Calculated properties

Within DFT-r2SCAN, Mo3Ta2Mg2Si2N10 (R3m, no. 160) is found to have a unit cell volume (hexagonal axes, 57 atoms) of 586.0 Å³ and a volume per atom of 10.28 Å³.

RuO4 (C2/c, no. 15) was studied in r2SCAN+D3(BJ), where its unit cell volume (Z = 4) equals 291.0 Å³.

Within DFT-r2SCAN, FeMo3Ta4 (Pmmm, no. 47) is found to have a unit cell volume (Z = 1) of 129.0 Å³.

AlZnON (Pmc21, no. 26) was studied in DFT-r2SCAN, where its unit cell volume equals 88.16 Å³, its number of atoms in the cell equals 8 and its volume per atom equals 11.02 Å³.

Within DFT-r2SCAN, PbAu (P21/m, no. 11) is found to have a unit cell volume of 97.10 Å³ and a number of formula units Z of 2.

Within DFT-PBE, InGaAlN3 (P3m1) is found to have a unit cell volume (Z = 1) of 76.58 Å³.

Mo2V (P-3m1, no. 164) was studied in DFT-PBEsol, where its unit cell volume (3 atoms) equals 43.50 Å³.

Within DFT-r2SCAN, In4AgAu7Bi2Sb2 (Cm) is found to have a unit cell volume of 720.2 Å³ and a number of formula units Z of 2.